Calculated properties

We ran r2SCAN meta-GGA on YbFeGe (space group C2/m, monoclinic) and found that its unit cell volume (12 atoms) is 233.8 Å³ and its volume per atom is 19.48 Å³.